Simulation summary

With r²SCAN+rVV10, we obtain for Br₆In₂LiPu in R-3 a volume of 32 Å³ per atom.
With r²SCAN, we obtain for Ta5Mo4 in P-3m1 a volume of 17 Å³ per atom.
With MACE-MPA-0 (machine-learned potential), we obtain for AlAuS₂ in R-3m a volume of 20 Å³ per atom.
Calculations on Ge₅Mn₃Zn₂ in P4/mmm with r²SCAN yield a volume of 16 Å³ per atom.
With PET-OMAD-S (machine-learned potential), we obtain for RbCdSbBr3Cl3 in P1 a volume of 35 Å³ per atom.
With r²SCAN+rVV10, we obtain for GePtTe in P2₁3 a volume of 21 Å³ per atom.
Calculations on AcGaO₈P₂ in P-3 with r²SCAN yield a volume of 12 Å³ per atom.
Calculations on Al₅CuIrTi in P3m1 with r²SCAN yield a volume of 15 Å³ per atom.